| crystal | space group | case | theory | remark | result |
|---|---|---|---|---|---|
| Ba(AsF6)F | P-1 | electrons | r²SCAN + spin-orbit coupling | - | Seebeck coefficient at 900 K and a carrier concentration of 1e+18 cm⁻³ -637 μV/K; Seebeck coefficient at 900 K and a carrier concentration of 1e+19 cm⁻³ -439 μV/K; Seebeck coefficient at 900 K and a carrier concentration of 1e+20 cm⁻³ -246 μV/K; Seebeck coefficient at 900 K and a carrier concentration of 1e+21 cm⁻³ -80 μV/K |
| Rb4AuBrCl2 | I4/mmm | - | r²SCAN+rVV10 | - | n(Rb 4p) per atom summed over filled states 6.0; normalized first moment of the occupied Rb 4p projected density of states about the VBM -9.68 eV; n(Au 5d) per atom summed over filled states 10; normalized first moment of the occupied Au 5d projected density of states about the VBM -1.20 eV; n(Br 4p) per atom summed over filled states 5.8; normalized first moment of the occupied Br 4p projected density of states about the VBM -1.54 eV |
| SrCu2GeS4 | P3221 | - | DFT (r2SCAN) | - | lattice thermal conductivity κa at 300 K from r2SCAN BTE calculations 1.77 W m-1 K-1; b-axis lattice thermal conductivity at 300 K from the Boltzmann transport equation with r2SCAN 1.77 W m-1 K-1; κL,c(300 K) from DFT (r2SCAN) + phonon BTE 1.66 W m-1 K-1; phonon MFP at 50% of cumulative κL at 300 K from the Boltzmann transport equation with r2SCAN 50.7 nm; κL (avg., isotopically pure, 300 K, r2SCAN-BTE) 1.74 W m-1 K-1; four-phonon scattering fraction for heat-carrying modes at 300 K from the Boltzmann transport equation with r2SCAN 8.0 % |
| Ga2SbP | Pmc21 | - | GAM | - | volume per atom 26 Å³ per atom |
| Ba6Te5 | C2/m | v_Ba (q = 0), Wyckoff position 8j (0.25, 0.17, 0.25), Ba-rich limit | r²SCAN+rVV10 | - | formation energy E_f 2.1 eV |
| half-Heusler YNiBi | F-43m | - | hybrid DFT (HSE06) | - | calculated minimum direct energy gap 1.30 eV; calculated band gap including spin-orbit coupling 0.17 eV |
| Li3PaI2Cl6 | C2/m | - | r²SCAN + spin-orbit coupling | - | magnitude of the valence-band spin splitting 0.00 meV; linear spin-splitting coefficient for holes 0.00 eV Å; conduction-electron spin splitting 0.00 meV; linear spin-splitting coefficient of the conduction band 0.00 eV Å |
| BaCuB2O5 | C2 | - | r²SCAN+rVV10 | in its own antiferromagnetic order | magnetic moment 0.0 Bohr magnetons per atom |
| GaSb | - | - | r²SCAN + spin-orbit coupling | - | energy separation between the VBM and the split-off band 0.70 eV; magnitude of the valence-band spin splitting 0.00 meV; conduction-electron spin splitting 0.00 meV |
| V6GaAl | Pm-3 | - | DFT (r2SCAN) | - | imaginary part of the dielectric constant due to interband transitions at 3 eV 19; imaginary part of the dielectric constant due to interband transitions at 5 eV 9.9 |
| La3Co4Ge4 | I-43m | - | DFT (r2SCAN) | - | formation energy from the elements -0.5 eV/atom |
| FeCr(PO4)2 | P21/m | - | r²SCAN+U | - | K/μ 1.24; speed of longitudinal sound waves 6.51 km s⁻¹; transverse speed of sound 4.06 km s⁻¹; mean sound speed 4.47 km s⁻¹; TD 598 K; minimum lattice thermal conductivity 1.6 W m-1 K-1 |